Computed values

Gd11Ni4In9 (Cmmm) / DFT-r2SCAN / unit-cell volume 1160 Å³ / number of atoms in the cell 48
La2MnO2Se2 (Ibam) / DFT-r2SCAN / unit-cell volume (28 atoms) 601.4 Å³
AlNbO4 (Cmmm, No. 65) / DFT (LDA) / unit-cell volume (12 atoms) 121.0 Å³
WNi3P5 (Pmn21) / r2SCAN+rVV10 / unit-cell volume 237.1 Å³ / number of formula units Z 2 / volume per atom 13.17 Å³
InSbS (C2/m, No. 12) / r2SCAN+rVV10 / unit-cell volume 353.6 Å³ / number of formula units Z 4
Ag2AuCu5 (Imma, No. 74) / EAM (force field) / unit-cell volume (Z = 4) 453.1 Å³
wurtzite SiC / DFT-r2SCAN / unit-cell volume (Z = 2) 41.32 Å³
Zr5Pb3O (P63/mcm) / DFT-r2SCAN / unit-cell volume 369.2 Å³ / number of formula units Z 2
MnFeCoSi (F-43m) / DFT-PBEsol / unit-cell volume 169.5 Å³ / number of atoms in the cell 16 / volume per atom 10.59 Å³
CsNa2TaSe4 (I-42m, No. 121) / DFT-PBEsol / unit-cell volume 517.9 Å³ / number of formula units Z 2 / volume per atom 32.37 Å³
Ca5In4Al (P4/mmm, No. 123) / DFT-HSE06 / unit-cell volume 281.9 Å³ / number of atoms in the cell 10
CoCr2Se4 (Fd-3m, No. 227) / DFT-r2SCAN / unit-cell volume 1141 Å³ / number of atoms in the cell 56
InGa5As6 (P31m, No. 157) / DFT-r2SCAN / unit-cell volume (12 atoms) 283.5 Å³
β-FeSi2 / DFT-r2SCAN / unit-cell volume (Z = 16) 586.4 Å³
Ti2Sn3S5Se5 (P3m1, No. 156) / PET-OMAD-S+D3(BJ) (machine-learned potential) / unit-cell volume 312.9 Å³ / number of atoms in the cell 15
L12 Pd3Sn / DFT-HSE06 / unit-cell volume 63.84 Å³ / number of formula units Z 1